Formula; Space group; Theory; Unit cell volume [Å³]; Number of atoms in the cell
Cs2SCl4IBr; I4mm; PET-MAD-S 1.6 (machine-learned potential); 593.4; 18